Sc3Pd2Ni (No. 164)
functional: r²SCAN+rVV10
cell volume V: 203.8 Å³
number of atoms in the cell: 12

HfNb2N3 (P2/m)
functional: r²SCAN
cell volume V: 132.0 Å³
number of formula units Z: 2

TiIr (No. 63)
functional: r²SCAN+rVV10
cell volume V: 235.7 Å³
number of atoms in the cell: 16

CdGeO2 (No. 62)
functional: rev-vdW-DF2
cell volume V: 242.2 Å³
number of formula units Z: 4

In4AlGa3N7Sb (Pm)
functional: PET-MAD-S 1.6 (machine-learned potential)
cell volume V (16 atoms): 236.4 Å³

In7GaZrSe7 (No. 156)
functional: rev-vdW-DF2
cell volume V: 457.2 Å³
number of atoms in the cell: 16
volume per atom: 28.57 Å³

BaGe4 (No. 139)
functional: r²SCAN
cell volume V: 246.6 Å³
number of formula units Z: 2

CuZnS2 (No. 164)
functional: r²SCAN
cell volume V: 438.2 Å³
number of formula units Z: 6

MnFe5Co (No. 8)
functional: PBE
cell volume V (14 atoms): 160.0 Å³

Sr2HfRuO6 (No. 87)
functional: PBEsol
cell volume V: 253.8 Å³
number of formula units Z: 2

PtRh2Al4 (Cmmm)
functional: rev-vdW-DF2
cell volume V: 210.5 Å³
number of atoms in the cell: 14

Ta4W (I4/m)
functional: r²SCAN+SOC
cell volume V (10 atoms): 175.9 Å³

Cs4Sr4AsPBi2 (No. 107)
functional: r²SCAN
cell volume V: 1087 Å³
number of atoms in the cell: 24
volume per atom: 45.29 Å³

Fe (No. 225)
functional: MACE-MPA-0 (machine-learned potential)
cell volume V (4 atoms): 41.18 Å³

Sc5RuAl4 (P4/mmm)
functional: PBEsol
cell volume V: 181.5 Å³
number of atoms in the cell: 10
volume per atom: 18.15 Å³

VSnNbS6 (No. 8)
functional: r²SCAN+D3(BJ)
cell volume V: 367.8 Å³
number of atoms in the cell: 18
volume per atom: 20.43 Å³

K3La3S3Te2Se (No. 8)
functional: HISS
cell volume V (Z = 2): 786.8 Å³
volume per atom: 32.78 Å³

Ta2NbAsO10 (Pm)
functional: PBE
cell volume V: 191.0 Å³
number of atoms in the cell: 14

CaAuNiGe2 (No. 119)
functional: r²SCAN
cell volume V (10 atoms): 183.9 Å³

W3MoO12 (No. 38)
functional: PBE
cell volume V (32 atoms): 460.9 Å³
volume per atom: 14.40 Å³

In2Ga3P5 (No. 8)
functional: HSE06
cell volume V (20 atoms): 446.6 Å³
volume per atom: 22.33 Å³

Ti2Co4GaAl (No. 119)
functional: PBEsol
cell volume V: 383.8 Å³
number of atoms in the cell: 32

CsHBrI (No. 6)
functional: PET-MAD-S 1.6 (machine-learned potential)
cell volume V (Z = 1): 171.5 Å³

Hf2Ru2AsP (No. 174)
functional: LDA
cell volume V: 269.8 Å³
number of formula units Z: 3

beta-quartz GeO2 (P6222)
functional: PBE+D3
cell volume V: 152.0 Å³
number of formula units Z: 3
volume per atom: 16.89 Å³

SiO2 (No. 9)
functional: PBEsol
cell volume V: 372.2 Å³
number of formula units Z: 8
volume per atom: 15.51 Å³

Fe3S4 (C2/m)
functional: r²SCAN+rVV10
cell volume V: 489.4 Å³
number of formula units Z: 4
volume per atom: 17.48 Å³

AlRh (No. 12)
functional: r²SCAN
cell volume V (20 atoms): 297.3 Å³

ScNbO4 (No. 12)
functional: PBEsol
cell volume V (Z = 4): 325.7 Å³

Hf2VSe3Te3 (No. 156)
functional: rev-vdW-DF2
cell volume V (Z = 1): 230.9 Å³
volume per atom: 25.65 Å³

K3SbS4 (Cmc21)
functional: r²SCAN
cell volume V (Z = 4): 942.1 Å³

tetragonal LaOF
functional: PBEsol
cell volume V (Z = 2): 94.10 Å³